Calculated properties

Calculations on CdZn₃Te₄ [Amm2] with PBE+D3 yield a volume of the unit cell of 479.7 Å³ and a number of atoms in the cell of 16. Calculations on WPd₄Ag [Pmmm] with DFT-PBEsol (remark: doubtful: the cell isn't fully relaxed) yield a cell volume V (6 atoms) of 89.56 Å³. With DFT (LDA), we obtain for MgZn₄Te₅ [I4̄m2] a volume of the unit cell of 562.6 Å³ and a number of formula units Z of 2. With DFT-r2SCAN, we obtain for Mg2Ru2Ga3 [C2/m] a unit cell volume of 227.6 Å³, a number of atoms in the cell of 14 and a volume per atom of 16.26 Å³. With r2SCAN+rVV10, we obtain for Ag3PSe4 [I-42m] a unit-cell volume (16 atoms) of 394.9 Å³. Calculations on CeRu2Sb2 [I4/mmm] with PET-OMat-S (machine-learned potential) yield a volume of the unit cell of 217.8 Å³, a number of atoms in the cell of 10 and a volume per atom of 21.78 Å³. Calculations on Ba₂Ni₃P₃ [Immm] with DFT-PBEsol yield a cell volume (Z = 4) of 628.9 Å³. With PET-OMAD-S (machine-learned potential), we obtain for ZnInAl₃ [Cm] (remark: doubtful) a volume of the unit cell (10 atoms) of 191.1 Å³. Calculations on Cu₅AgSn₂Sb₂ [Pm] with DFT-PBEsol yield a volume of the conventional unit cell (10 atoms) of 173.3 Å³ and a volume per atom of 17.33 Å³. With SevenNet-l3i5 (machine-learned potential), we obtain for ZrSn2SiO8 [Cm] a volume of the unit cell of 654.4 Å³, a number of atoms in the cell of 24 and a volume per atom of 27.27 Å³. Calculations on TaNb9 [P4/mmm] with DFT-r2SCAN yield a volume of the unit cell (10 atoms) of 180.0 Å³. With DFT-HSE06, we obtain for LiMnFeF6 [R3] a volume of the conventional unit cell (hexagonal axes, 27 atoms) of 332.4 Å³. With optB86b-vdW, we obtain for HgSb2O6 [P-31m] a unit cell volume of 121.3 Å³, a number of atoms in the cell of 9 and a volume per atom of 13.48 Å³. With DFT-HSE06, we obtain for Zn₃Al₂As₄ [I4̄2m] a unit cell volume (18 atoms) of 387.0 Å³. Calculations on Lu5Sn3 [P63/mcm] with DFT-r2SCAN yield a conventional cell volume (16 atoms) of 421.4 Å³. With GFN1-xTB (tight binding), we obtain for Pb₃CdSe₄ [C2/m] a conventional cell volume (Z = 2) of 409.5 Å³ and a volume per atom of 25.59 Å³. Calculations on Mg₄ZnO₅ [Immm] with DFT (LDA) yield a cell volume of 181.7 Å³ and a number of atoms in the cell of 20. Calculations on SnSiO₄ [I4̄] with SevenNet-l3i5 (machine-learned potential) yield a volume of the unit cell of 226.3 Å³ and a number of formula units Z of 2. Calculations on Zr₂Ti₂As₄TeSe₃ [C2] with DFT-r2SCAN yield a cell volume V of 479.9 Å³ and a number of atoms in the cell of 24. With DFT-r2SCAN, we obtain for VO₂ [P3̄1m] a unit cell volume of 85.59 Å³, a number of formula units Z of 3 and a volume per atom of 9.510 Å³. With GFN1-xTB (tight binding), we obtain for WSeS [Cm] a unit cell volume (12 atoms) of 212.9 Å³. Calculations on Ta₂TiN₃ [Cm] with DFT-r2SCAN yield a unit-cell volume (12 atoms) of 125.1 Å³ and a volume per atom of 10.43 Å³. With DFT-PBEsol, we obtain for ScS [Immm] a unit cell volume of 68.30 Å³ and a number of atoms in the cell of 4. Calculations on 3R-GaSe with PET-OMat-S+D3(BJ) (machine-learned potential) yield a unit-cell volume (hexagonal axes) of 293.7 Å³ and a number of formula units Z of 6.